Computed values

The (112̄0) surface of Fe1 Mn1 Si1 (P3m1, no. 156) was studied in RPBE (remark: on (11−20), O next to Mn, H to Fe and Mn), where its DFT-RPBE H₂O dissociation barrier starting from the gas-phase molecule equals 0.34 eV, its RPBE energy barrier for H₂O dissociation from the molecularly adsorbed state equals 0.61 eV, its ETS for H₂O dissociation in RPBE equals 0.34 eV and its RPBE dissociative adsorption energy of H₂O (adjacent fragments) equals -0.32 eV.